Computed values

AsSe2 (#12) | r²SCAN+rVV10 | intralayer electron effective mass 0.20 m0 | electron effective mass mn* (density of states) 0.49 m0 | effective conduction band density of states (300 K) 8.7e+18 per cm³ | energy distance from the lowest conduction band to the next 0.75 eV | hole effective mass 0.45 m0 | in-plane hole mass 0.32 m0
Mn2TeS6 (#12) | r²SCAN+rVV10 | intralayer electron effective mass 0.78 m0 | electron effective mass mn* (density of states) 1.9 m0 | effective conduction band density of states (300 K) 6.6e+19 per cm³ | energy of the next same-spin conduction band above the lowest conduction band 0.03 eV | hole effective mass 1.2 m0 | in-plane hole mass 1.2 m0